First-principles data

DFT (r2SCAN) gives tetragonal Mn2CuAu6 (space group P42/mnm) an energy above hull of 10 meV/atom, a cohesive energy of 3.64 eV/atom, a states at Fermi level of 0.31 per eV per atom, an unenhanced Sommerfeld coefficient of 6.57 mJ/(mol K²), a density of 15.33 g/cm³ and a formation energy with spin-orbit coupling of -0.218 eV/atom.
r2SCAN+U predicts that monoclinic Ni2F5 (space group C2/m) has an energy above hull of 99 meV/atom, a states at Fermi level of 0.15 per eV per atom, an unenhanced Sommerfeld coefficient of 2.52 mJ/(mol K²) and a density of 4.43 g/cm³.
PBEsol+DMFT gives TaMoIr2 (space group Pmmm) an electronic heat capacity coefficient γ of 7.276 mJ/(mol K²).
DFT (r2SCAN) predicts that orthorhombic Mg5Au2Ge (space group Pbam) has an energy above hull of 77 meV/atom, a cohesive energy of 2.81 eV/atom, a states at Fermi level of 0.28 per eV per atom, an unenhanced Sommerfeld coefficient of 5.28 mJ/(mol K²), a density of 6.32 g/cm³ and a formation energy with spin-orbit coupling of -0.408 eV/atom.
PBEsol+DMFT predicts that tetragonal Co4Zn (space group I4/m) has an electronic heat capacity coefficient γ of 70.60 mJ/(mol K²).
DFT (r2SCAN) gives Cr2GaC (space group P63/mmc) an energy above hull of 0.0 meV/atom, a cohesive energy of 4.46 eV/atom, a states at Fermi level of 0.37 per eV per atom, an unenhanced Sommerfeld coefficient of 3.48 mJ/(mol K²) and a density of 6.50 g/cm³. In experiments on Cr2GaC (P63/mmc), the Sommerfeld coefficient is 20.248 mJ/(mol K²) (Cr2AlC type, specific heat) and the density is 6.81 g/cm³ (theoretical density from lattice parameters).
DFT (r2SCAN) predicts that tetragonal Pr2Pd2In (space group P4/mbm) has an energy above hull of 0.0 meV/atom, a states at Fermi level of 0.58 per eV per atom, an unenhanced Sommerfeld coefficient of 6.85 mJ/(mol K²) and a density of 8.36 g/cm³.
DFT (r2SCAN) gives tetragonal Ti2IrPt (space group P4/mmm) an energy above hull of 34 meV/atom, a cohesive energy of 6.49 eV/atom, a states at Fermi level of 0.67 per eV per atom, an unenhanced Sommerfeld coefficient of 6.36 mJ/(mol K²), a density of 13.27 g/cm³ and a formation energy with spin-orbit coupling of -0.939 eV/atom.
PBEsol+DMFT predicts that orthorhombic Ba4NiAgO8 (space group Cmmm) (uniaxially strained by -1% along [100]) has an electronic heat capacity coefficient γ of 3.81 mJ/(mol K²).
a learned potential, harmonic, on a structure that the potential relaxed and DFT didn't gives Hf4NiSi (space group I422) a ratio of the lowest phonon gap's upper edge to its lower (1 if there is no gap) by a learned potential of 1.15, a zero-point energy by a learned potential of 27.5 meV per atom and a vibrational entropy at 298 K by a learned potential of 225.6 J/(mol K).
DFT (r2SCAN) predicts that monoclinic BaNb2N4 (space group Cc) has a vibrational entropy (50 K) of 21.7 J/(mol K), a vibrational entropy (100 K) of 54.6 J/(mol K), a vibrational entropy (200 K) of 114.1 J/(mol K), a vibrational entropy (298 K) of 161.7 J/(mol K), a vibrational entropy (600 K) of 264.6 J/(mol K) and a vibrational entropy (1000 K) of 349.3 J/(mol K).
r2SCAN+rVV10 predicts that rhombohedral As3Se2 (space group R-3m) has an energy above hull of 70 meV/atom, a cohesive energy of 2.94 eV/atom, a states at Fermi level of 0.41 per eV per atom, an unenhanced Sommerfeld coefficient of 4.80 mJ/(mol K²) and a density of 5.66 g/cm³.
PBEsol+DMFT predicts that triclinic ordered Ta0.5Nb0.5P2 (space group P1) has an electronic heat capacity coefficient γ of 0.282 mJ/(mol K²).
r2SCAN+rVV10 gives Y3BiTe2 (space group Immm) an energy above hull of 14 meV/atom, a cohesive energy of 4.86 eV/atom, a states at Fermi level of 0.47 per eV per atom, an unenhanced Sommerfeld coefficient of 6.72 mJ/(mol K²), a density of 6.82 g/cm³ and a formation energy with spin-orbit coupling of -1.413 eV/atom.
DFT (r2SCAN) predicts that cubic Sc4MgCo (space group F-43m) has an energy above hull of 78 meV/atom, a cohesive energy of 3.83 eV/atom, a states at Fermi level of 1.09 per eV per atom, an unenhanced Sommerfeld coefficient of 15.42 mJ/(mol K²) and a density of 3.42 g/cm³.
DFT (r2SCAN) gives Pt3Ga2 (space group P63/mmc) an energy above hull of 0.0 meV/atom, a cohesive energy of 5.18 eV/atom, a states at Fermi level of 0.12 per eV per atom, an unenhanced Sommerfeld coefficient of 1.45 mJ/(mol K²), a density of 14.4 g/cm³ and a formation energy with spin-orbit coupling of -0.594 eV/atom.
DFT-PBEsol predicts that cubic YCu2Pb (space group Fm-3m) has a lowest optical phonon at the zone centre (negative if imaginary) of 106.4 cm⁻¹, a mean linear thermal expansion coefficient at 300 K of 18.21 10⁻⁶/K, a mean Grüneisen parameter at 300 K of 2.087, a heat capacity at constant pressure at 300 K of 101.52 J/(mol K) and an entropy at 298.15 K of 177.20 J/(mol K).
DFT (r2SCAN) predicts that monoclinic ZrSi2O6 (space group C2/c) has a vibrational entropy (50 K) of 7.2 J/(mol K), a vibrational entropy (100 K) of 28.8 J/(mol K), a vibrational entropy (200 K) of 83.7 J/(mol K), a vibrational entropy (298 K) of 133.2 J/(mol K), a vibrational entropy (600 K) of 252.9 J/(mol K) and a vibrational entropy (1000 K) of 357.3 J/(mol K).
DFT (r2SCAN) gives orthorhombic Ti12Zn3Sn (space group Pmmm) an energy above hull of 21 meV/atom, a cohesive energy of 4.16 eV/atom, a states at Fermi level of 0.61 per eV per atom, an unenhanced Sommerfeld coefficient of 22.9 mJ/(mol K²), a density of 5.58 g/cm³ and a formation energy with spin-orbit coupling of -0.167 eV/atom.
PBEsol+DMFT gives the trigonal CoAuIn(11-20) surface (space group P3m1) (4.4 Å thick film) an electronic heat capacity coefficient γ of 45.30 mJ/(mol K²).
DFT (r2SCAN) predicts that amorphous Cu71Zr29 (remark: a learned potential made the glass) has a vibrational entropy at 300 K of 4.32 k_B per atom and a zero-point energy of 28.4 meV/atom.
r2SCAN+rVV10 gives trigonal ordered Cs1.5Rb0.5KBi (space group P3m1) an isochoric heat capacity (50 K) of 78.0 J/(mol K), an isochoric heat capacity (100 K) of 93.2 J/(mol K), an isochoric heat capacity (200 K) of 98.0 J/(mol K), an isochoric heat capacity (298 K) of 98.8 J/(mol K), an isochoric heat capacity (600 K) of 99.6 J/(mol K) and an isochoric heat capacity (1000 K) of 99.6 J/(mol K).
DFT (r2SCAN) gives tetragonal Li2PdH2 (space group I4/mmm) an energy above hull of 0.0 meV/atom, a cohesive energy of 2.85 eV/atom, a states at Fermi level of 0.07 per eV per atom, an unenhanced Sommerfeld coefficient of 0.80 mJ/(mol K²) and a density of 4.15 g/cm³.
PET-OMAD-S (machine-learned potential) gives tetragonal ordered TiPtSi0.5Ge0.5 (space group P-4m2) a mean linear thermal expansion coefficient at 300 K of 7.352 10⁻⁶/K, a mean Grüneisen parameter at 300 K of 1.639, a heat capacity at constant pressure at 300 K of 68.73 J/(mol K) and an entropy at 298.15 K of 86.25 J/(mol K).